## RbMnNpO6 [P312]
r2SCAN+U results
Mn-site μ_spin magnitude (incl. SOC): 2.57 μ_B
total m_s (with SOC): 3.00 μB per formula unit

## C12H14O2S [P21]
r2SCAN+rVV10 results
electric field gradient V_zz at S: -18.5 ×10²¹ V/m²
S quadrupolar asymmetry parameter η_Q: 0.28
magnitude of e²qQ/h at the S site: 31.1 MHz
position of the highest-frequency peak in the sulfur NQR spectrum: 15.7 MHz